Calculated properties

[r2SCAN] monoclinic Ca(NH₂)₂ [P2₁/c, monoclinic]: N 2p electron count per atom (filled states) = 4.5, centre of gravity of the occupied N 2p states with respect to the top of the valence band = -2.67 eV, H 1s electron count per atom (filled states) = 0.4, centre of gravity of the occupied H 1s states with respect to the top of the valence band = -5.80 eV
[r2SCAN] orthorhombic Pb₄Ti₂Ta₂O₁₃ [Imm2, orthorhombic]: minimum titanium–oxygen bond distance d_min = 1.89 Å, minimum tantalum–oxygen bond distance d_min = 1.97 Å, minimum lead–oxygen bond distance d_min = 2.27 Å
[PBEsol] hexagonal BaAuSn [P6̄m2, hexagonal]: unit-cell edge length a = 4.875 Å, length of lattice vector c = 4.267 Å, mass per unit volume = 8.568 g/cm³, average nearest-neighbor distance = 3.053 Å, minimum distance from Au to any other atom = 2.814 Å
[r2SCAN + SOC] monoclinic LiAuF₄ [C2/c, monoclinic], free holes (remark: The holes are so heavy that they may hop rather than move in bands, which the calculation assumes): Seebeck coefficient at 600 K and a carrier concentration of 1e+18 cm⁻³ = 830 μV K⁻¹, Seebeck coefficient at 600 K and a carrier concentration of 1e+19 cm⁻³ = 631 μV K⁻¹, Seebeck coefficient at 600 K and a carrier concentration of 1e+20 cm⁻³ = 433 μV K⁻¹, Seebeck coefficient at 600 K and a carrier concentration of 1e+21 cm⁻³ = 234 μV K⁻¹
[r2SCAN] hexagonal Ag₃Ga₃Sn [P6₃/mmc, hexagonal]: real dielectric function ε_1(633 nm) = -27, ε_2 at 633 nm = 21
[r2SCAN] orthorhombic Ba₂PdGe [Amm2, orthorhombic]: intraband plasma frequency = 2.09 eV, RMS Fermi velocity = 3.76 ×10⁵ m/s, electrical resistivity times electron MFP = 46.8 ×10⁻¹⁶ Ω m², ħω_p,min = 1.13 eV, ħω_p (max) = 2.97 eV, ρ × λ (best axis) = 27.3 ×10⁻¹⁶ Ω m²
[r2SCAN] monoclinic V₂FeGe [P2₁/m, monoclinic]: minimum vanadium–iron bond distance d_min = 2.39 Å, minimum vanadium–germanium bond distance d_min = 2.54 Å
[r2SCAN+rVV10] Mg2HfAs [P2/m]: magnetic moment = 0.00 μB per atom
[r2SCAN+rVV10] monoclinic K₄Sr₂SnP₄ [Cc, monoclinic]: average Bader volume of K = 23.0 Å³, average Bader volume of Sr = 21.4 Å³, average Bader volume of Sn = 21.3 Å³, average Bader volume of P = 42.5 Å³
[r2SCAN] ZnO [P63mc], (11-20) surface, ending in ZnO over ZnO, from the bulk band edges: surface electron affinity = 4.97 eV; vs observed: ZnO (wurtzite, P63mc): surface electron affinity 4.35 eV
[rVV10] C6H6N4O2 [P-1], -2% biaxial strain in the (100) plane (remark: doubtful): average electron effective mass = 3.46 m₀
[HSE06+D3] orthorhombic Sn₃ZnO₄ [Amm2, orthorhombic], 2D form, 2 layers: cleaving energy = 0.32 J m-2
[r2SCAN] monoclinic Hf₄BSe₅ [C2/m, monoclinic]: bare intraband plasma frequency ħω_p = 2.70 eV, lowest principal unscreened plasma frequency = 1.94 eV, first (lowest) plasmon energy = 0.90 eV, transparency bandwidth above the plasmon resonance = 0.00 eV, solar absorptance of an opaque sample = 63 %, visible light transmittance of a 10 nm film = 39 %
[r2SCAN + SOC] tetragonal Sc₃FePd₂ [P4/mmm, tetragonal]: Pd orbital moment for magnetization along the c axis = 0.000 μ_B, Pd orbital moment for magnetization along the a axis = 0.005 μ_B
[HSE06] orthorhombic Bi2Se3 [Pnma], Sn on Bi's site, site 4c at 0.01 0.25 0.17 (remark: further charges may be stable): transition level (+/-) above E_v = 0.60 eV, transition level (+/-) below E_c = 0.93 eV
[r2SCAN] tetragonal Sr₄Tl₂N [I4₁/amd, tetragonal]: intraband plasma frequency = 2.23 eV, RMS Fermi velocity = 3.44 ×10⁵ m/s, electrical resistivity times electron MFP = 37.8 ×10⁻¹⁶ Ω m², ħω_p,min = 1.03 eV, ħω_p (max) = 2.64 eV, ρ × λ (best axis) = 26.9 ×10⁻¹⁶ Ω m²
[r2SCAN] hexagonal Hf₂RuGa₃ [P6₃/mmc, hexagonal]: modulus of the Hf atomic spin moment with SO coupling = 0.17 μ_B, net spin moment μ_S from a spin-orbit calculation = 0.57 μB per formula unit
[r2SCAN+U and HSE06] orthorhombic Ga₂CrSbO₈ [Cmmm, orthorhombic]: highest longitudinal-optic (LO) polar mode frequency = 802 cm^-1
[r2SCAN] rhombohedral KCu₂BiCl₆ [R3̄, rhombohedral]: theoretical bandgap = 2.28 eV
[r2SCAN] rhombohedral YTi₃Fe₈ [R3m, rhombohedral]: yttrium 4d density of states at the Fermi energy per eV per yttrium atom = 0.31, titanium 3d density of states at the Fermi energy per eV per titanium atom = 0.56, iron 3d density of states at the Fermi energy per eV per iron atom = 0.43
[r2SCAN with HSE06 band edges] monoclinic ZnGeAsP [Cc, monoclinic], antisite Ge on the Zn sublattice (Ge_Zn) (remark: further charges may be stable): number of unpaired electrons per defect of charge +2 = 0.00, number of unpaired electrons per defect of charge +1 = 1, number of unpaired electrons per defect of charge 0 = 0.00
[HSE06] tetragonal Zr₅Ru₃ [P4/mmm, tetragonal]: wavenumber of the lowest-lying optical phonon at the Brillouin zone centre (negative if imaginary) = 65.93 cm^-1
[r2SCAN+rVV10] RbNaTe5 [Cm]: E above hull = 56 meV/atom, atomization energy per atom = 2.60 eV/atom, mass per unit volume = 4.86 g/cm³, formation energy E_f calculated with spin–orbit coupling (SOC) = -0.526 eV/atom
[r2SCAN] cubic Hf₂Ir₆B [Fm3̄m, cubic]: absorptive part of the interband relative permittivity at 0.5 eV = 18, absorptive part of the interband relative permittivity at 0.75 eV = 21, absorptive part of the interband relative permittivity at 1 eV = 21, absorptive part of the interband relative permittivity at 1.25 eV = 22, absorptive part of the interband relative permittivity at 1.5 eV = 18, absorptive part of the interband relative permittivity at 2 eV = 18
[r2SCAN] HfZrSi2O8 [Cm]: mass per unit volume = 5.212 g/cm³, average nearest-neighbor distance = 1.746 Å, unit-cell edge length a = 12.18 Å, b-axis lattice constant = 3.731 Å, length of lattice vector c = 6.913 Å, conventional unit cell angle β = 113.0 deg
[r2SCAN with HSE06 band edges] Lu₃Si₅ contact to Cd₂SeTe (001) (remark: this method failed a lab check: a barrier's change between two contacts on one III–V crystal; this method failed a lab check: a barrier's change between two nitrides or other such compounds on Si or Ge): n-type barrier height = -0.410 eV, p-type barrier height = 1.51 eV
[HSE06] (001)-oriented tetragonal Ruddlesden-Popper Sr₃Hf₂O₇ surface [I4/mmm, tetragonal], O-terminated, with Sr beneath, from the bulk band edges: E_vac − E_VBM = 5.27 eV
[r2SCAN+rVV10] (213̄0)-oriented NiAs-type MgSe surface: surface energy σ = 0.82 J m-2
[r2SCAN] (010)-oriented triclinic Yb₂(C₂O₄)(HPO₃)₂·4H₂O surface [P1̄, triclinic], H-terminated, with O, O, H, H and P beneath: site-projected magnetic moment of the outermost Yb atoms = 0.93 μ_B
[r2SCAN] cubic AlTi₄Se₄S₄ [F4̄3m, cubic]: V/N = 21.4 Å³/atom
[r2SCAN+U shifted to the HSE06 gap] Li2CeMoF8 [P-1]: RI at 589 nm (vibration direction 37° from b) = 1.49, refractive index (589 nm, 41° from c) = 1.52, refractive index (589 nm, 49° from c) = 1.54
[r2SCAN] orthorhombic SrNdGaO₄ [Pna2₁, orthorhombic] (remark: 4f moments left out): magnetic moment = 0.00 μB per atom